We ran PBE on SrFe3NiB [P6/mmm] (remark: another spin order may be lower) and found that its net moment per formula unit is 6.82 μB. We ran r2SCAN on CoAu2F8 [P2_1/c] and found that its net moment per formula unit is 0.00 μB. When alpha-Sr2VO4 [I4/mmm] is calculated with r2SCAN+rVV10 (remark: other calculations of this phase find no net moment), the net moment per formula unit is 1.00 μB. When LuV2O6 [P-1] is calculated with HSE06, the net moment per formula unit is 0.00 μB. We ran PBEsol on Ca2TiMn2O8 [C2/m] (remark: another spin order may be lower) and found that its net moment per formula unit is 6.00 μB. We ran r2SCAN+rVV10 on KMnF4 [P2/c] (remark: the magnetic order is undecided) and found that its net moment per formula unit is 0.00 μB. We ran r2SCANh on Ca7Cu16MgS16 [P-3m1] and found that its net moment per formula unit is 0.00 μB. We ran r2SCAN on Ca7Mg2Te4Se5 [Imm2] and found that its net moment per formula unit is 0.00 μB. We ran rVV10 on ZrMoSe4 [C2/m] (remark: another spin order may be lower) and found that its net moment per formula unit is 0.70 μB. When Zr3Tl4 [P4/mbm] is calculated with r2SCAN, the net moment per formula unit is 0.00 μB. We ran PBEsol on Ba7Cu16AlO16 [I-42m] and found that its net moment per formula unit is 0.00 μB. We ran r2SCAN on U2OsC2 [I4/mmm] and found that its net moment per formula unit is 0.00 μB. When Pb2FeMoO6 [I4/m] is calculated with PBEsol+SOC (remark: another spin order may be lower), the net moment per formula unit is 4.00 μB. When Mg3B16 [Pm] is calculated with r2SCAN, the net moment per formula unit is 0.00 μB. When chalcopyrite ZnSnAs2 is calculated with HSE06, the net moment per formula unit is 0.00 μB. We ran HSE06 on SiC [Pnnm] and found that its net moment per formula unit is 0.00 μB.